First-principles data

Crystal, Symmetry, Theory, E_above_hull [meV atom⁻¹], Cohesive energy per atom [eV/atom], Density [g cm⁻³]
C18H12N6, P-1, r2SCAN+rVV10, 233, 5.37, 1.53